According to r2SCAN, Zr6RuO (zirconium ruthenium oxide) (No. 2) has an a* minus b* in the CIE L*a*b* colour space of -2.0.